crystal, space group, method, result
CuAlF6, C2/m, r2SCAN+rVV10, unit-cell volume (Z = 2) 173.9 Å³
NbAl3 (niobium trialuminide), "Pm-3m, No. 221", r2SCAN+rVV10, unit-cell volume (4 atoms) 62.47 Å³
1T-silicon ditelluride, -, r2SCAN+D4, unit-cell volume (3 atoms) 84.30 Å³; volume per atom 28.10 Å³
Hf3HgN, Cmcm, r2SCAN+rVV10, unit-cell volume (Z = 4) 344.0 Å³
intermetallic YInCu, "I4mm, No. 107", r2SCAN+SOC, unit-cell volume (6 atoms) 126.0 Å³
hexagonal iron germanide, "P6/mmm, No. 191", AM05, unit-cell volume (Z = 3) 82.28 Å³
Ba2SrCaS4, P2/m, r2SCAN+rVV10, unit-cell volume 229.6 Å³; number of formula units Z 1
Ga2SbP, "Pmc2_1, No. 26", BEEF-vdW, unit-cell volume 203.5 Å³; number of formula units Z 2
cesium sodium hydride CsNa2H3, "Immm, No. 71", DFT-PBEsol, unit-cell volume 229.3 Å³; number of formula units Z 2
intermetallic Mn2Ir, "C2/m, No. 12", DFT-r2SCAN, unit-cell volume 141.7 Å³; number of formula units Z 4
CsTcF6, R-3m, DFT-r2SCAN, "unit-cell volume (hexagonal axes, 24 atoms) 444.5 Å³"
AgCuAl2Te4, I-42m, DFT-HSE06, unit-cell volume 465.7 Å³; number of atoms in the cell 16; volume per atom 29.10 Å³
KInCu2O4, Amm2, PBE+D3, unit-cell volume (Z = 2) 214.0 Å³
intermetallic RhCuAl2, "P3m1, No. 156", PET-MAD-S 1.6 (machine-learned potential), unit-cell volume 55.86 Å³; number of formula units Z 1
Mn6C2O, "P4_2/mnm, No. 136", DFT-PBEsol, unit-cell volume (Z = 2) 177.0 Å³
NpAsTe, "P4/nmm, No. 129", DFT-r2SCAN, unit-cell volume (Z = 2) 154.1 Å³
α-tin, -, MACE-MPA-0 (machine-learned potential), unit-cell volume 286.4 Å³; number of atoms in the cell 8
intermetallic Ta2Co, "I4/mcm, No. 140", PET-OMAD-S (machine-learned potential), unit-cell volume (12 atoms) 180.8 Å³; volume per atom 15.07 Å³
Bi2FeTe5, P-1, r2SCAN+rVV10, unit-cell volume (32 atoms) 1031 Å³
zinc-blende CdTe, F-43m, Stillinger-Weber (force field), unit-cell volume (Z = 4) 275.4 Å³
rock-salt scandium phosphide, -, DFT-HSE06, unit-cell volume (Z = 4) 149.7 Å³
lithium sodium oxide LiNaO, "P4/nmm, No. 129", DFT-PBEsol, unit-cell volume 60.42 Å³; number of formula units Z 2
NiAs-type chromium(II) selenide, -, r2SCAN+rVV10, unit-cell volume 76.00 Å³; number of atoms in the cell 4
intermetallic Sr2NiRh2, "Cmce, No. 64", DFT-r2SCAN, unit-cell volume (20 atoms) 437.4 Å³
schafarzikite-type MgSb2O4, -, DFT-r2SCAN, unit-cell volume (Z = 4) 431.2 Å³
intermetallic Ca6Au2Sn7, "C2/m, No. 12", DFT-r2SCAN, unit-cell volume 836.1 Å³; number of atoms in the cell 30; volume per atom 27.87 Å³
S (sulfur), "P3_121, No. 152", SCAN, unit-cell volume 80.24 Å³; number of atoms in the cell 3
lutetium copper silicide LuCuSi, "P6_3mc, No. 186", DFT-r2SCAN, unit-cell volume (6 atoms) 102.6 Å³; volume per atom 17.10 Å³
Ta3NbGa2B2, P3m1, DFT-r2SCAN, unit-cell volume (8 atoms) 119.3 Å³
chromium molybdenum oxide CrMoO6, "P4/mmm, No. 123", PET-OMat-S (machine-learned potential), unit-cell volume 107.5 Å³; number of atoms in the cell 8
Ti3W2Si3O, P63/mcm, DFT-r2SCAN, unit-cell volume (18 atoms) 241.0 Å³
Rb2TiBr6 (rubidium hexabromotitanate(IV)), "Fm-3m, No. 225", DFT-r2SCAN, unit-cell volume (36 atoms) 1178 Å³; volume per atom 32.73 Å³